{"formula": "ordered Ba1.5Sr0.5YSbO6", "sg": "R3", "case": "hole transport", "xc": "r2SCAN + SOC", "Seebeck coefficient α for a doping density of 1e+18/cm³ at 600 K [μV/K]": 807, "Seebeck coefficient α for a doping density of 1e+19/cm³ at 600 K [μV/K]": 609, "Seebeck coefficient α for a doping density of 1e+20/cm³ at 600 K [μV/K]": 410, "Seebeck coefficient α for a doping density of 1e+21/cm³ at 600 K [μV/K]": 212}
{"formula": "Hf3N", "sg": "P6322", "xc": "hybrid DFT (HSE06)", "calculated energy gap [eV]": 0.00}
{"formula": "Cu2MnSbO4", "sg": "P-3m1", "xc": "r2SCAN+U", "λ_dip (reflectance) [nm]": 610, "dip reflectivity R_dip [%]": 21}
{"formula": "ordered HfTaSe0.75S0.25", "sg": "I4mm", "xc": "rVV10", "minimum optical phonon frequency ω_min at the Γ point (imaginary modes negative) [cm^-1]": 54.21}
{"formula": "BaAgF6", "sg": "P-1", "xc": "DFT (r2SCAN)", "K/μ": 1.92, "longitudinal speed of sound [km/s]": 3.72, "transverse sound velocity [km/s]": 2.06, "mean acoustic wave velocity [km/s]": 2.30, "Debye temperature TD [K]": 281, "minimum lattice thermal conductivity κ_min [W m-1 K-1]": 0.74}
{"formula": "CaCuF4", "sg": "I4/mcm", "case": "neutral missing Cu atom (VCu), Cu-rich", "xc": "DFT (r2SCAN)", "formation energy of the unrelaxed defect [eV]": 7.09}
{"formula": "PbLa2Br2", "sg": "R-3m", "xc": "hybrid DFT (HSE06)", "calculated energy gap [eV]": 0.50}
{"formula": "BaAs3", "sg": "C2/m", "case": "dilute Sn dopant", "xc": "r2SCAN+rVV10", "remark": "it replaces As", "enthalpy of solution at saturation [eV]": 0.02, "volume change of the host lattice [Å³ per solute atom]": 5.6}
{"formula": "In3TiGa5Sb9", "sg": "P1", "case": "close pair", "xc": "MACE-MPA-0+D3(BJ) (machine-learned potential)", "E_int of the pair (< 0 for attraction) [eV]": -0.114}
{"formula": "RbCdYBr6", "sg": "P312", "xc": "PET-MAD-S 1.6 (machine-learned potential)", "atomic volume [Å^3/atom]": 38.2}
{"formula": "Zr2Ti5Co2Pd", "sg": "P4/mbm", "xc": "DFT (r2SCAN)", "imaginary part of the dielectric constant due to interband transitions at 3 eV": 20, "imaginary part of the dielectric constant due to interband transitions at 5 eV": 8.8}
{"formula": "Ti4Ir3Pd", "sg": "Pmma", "xc": "DFT (r2SCAN)", "unscreened Drude plasma energy [eV]": 3.29, "minimum principal-axis bare plasma energy ħω_p,min [eV]": 2.80, "energy of the lowest plasmon mode [eV]": 12.14, "solar absorptance of an opaque sample [%]": 42, "visible light transmittance of a 10 nm film [%]": 22, "spectral width of the hyperbolic regime [eV]": 0.00}
{"formula": "BiInAl2S6", "sg": "C2/c", "xc": "r2SCAN shifted to the HSE06 gap", "calculated energy difference ΔE (absorption onset minus band gap) [eV]": 0.42, "energy at which direct absorption first reaches 10 per micrometre [eV]": 3.21, "direct contribution to the absorption coefficient at 589 nm [per μm]": 0.00, "photovoltaic efficiency limit of a 0.5 μm film from direct optical transitions [%]": 7.9}
{"formula": "Ti3Rh5", "sg": "Pbam", "xc": "DFT (r2SCAN)", "mean net atomic charge of Ti from Bader analysis [e]": 1.52, "mean net atomic charge of Rh from Bader analysis [e]": -0.91}
{"formula": "chalcopyrite CuGaS2", "case": "Ga self-interstitial (Ga_i)", "xc": "hybrid DFT (HSE06)", "ε(+1/−1) − Ev [eV]": 1.73, "Ec − ε(+1/−1) [eV]": 0.41}
{"formula": "interface of InAs with In0.125Al0.875As0.3125Sb0.6875 (substrate: InAs(110))", "xc": "HSE06 + SOC", "conduction band step from the first layer to the second layer [eV]": 1.344, "valence band step from the second layer to the first layer [eV]": -0.160, "calculated energy gap of the first layer [eV]": 0.300, "calculated energy gap of the second layer [eV]": 1.483}
{"formula": "Sr2NF", "sg": "R-3m", "xc": "DFT (r2SCAN)", "NN Sr–N separation [angstrom]": 2.57, "NN Sr–F separation [angstrom]": 2.76}
{"formula": "Ba2In6BiSb", "sg": "Amm2", "xc": "hybrid DFT (HSE06)", "density of states within about 0.4 eV of the Fermi energy [states/eV per atom]": 0.372, "ΔH_mix relative to BaIn3Bi (I4mm) and BaIn3Sb (I4mm) [meV atom⁻¹]": 0.332}
{"formula": "Cu2GaBS4", "sg": "I-4", "case": "S-on-Ga antisite (SGa)", "xc": "hybrid DFT (HSE06)", "ε(−2/−3) − Ev [eV]": 2.12, "Ec − ε(−2/−3) [eV]": 0.95}
{"formula": "MnInAlF6", "sg": "P312", "xc": "hybrid DFT (HSE06)", "maximum absolute local magnetic moment on Mn (atomic-sphere integration) [Bohr magnetons]": 4.29}
{"formula": "SrLaGaO4", "sg": "I4mm", "case": "Fe incorporated on the Ga sublattice (FeGa), in the growth that favours it most", "xc": "r2SCAN with HSE06 band edges", "remark": "further charges may be stable", "defect formation energy at the valence band maximum (q = +2) [eV]": -3.27, "defect formation energy at the valence band maximum (q = +1) [eV]": -1.69, "defect formation energy at the valence band maximum (q = 0) [eV]": 0.28, "defect formation energy at the valence band maximum (q = -1) [eV]": 4.16, "defect formation energy at the valence band maximum (q = -2) [eV]": 9.58}
{"formula": "HfW", "sg": "Fd-3m", "xc": "DFT (r2SCAN)", "density of states within about 0.2 eV of the Fermi energy [states/eV per atom]": 0.997, "average Fermi velocity [10⁵ m/s]": 5.706}
{"formula": "C6H6BIO2", "sg": "P-1", "case": "at 0.5 GPa", "xc": "DFT (r2SCAN)", "electron effective mass [m0]": 1.84}
{"formula": "Tl2IrBr2F4", "sg": "C2/m", "xc": "r2SCAN+rVV10", "μ_0M_s [T]": 0.063}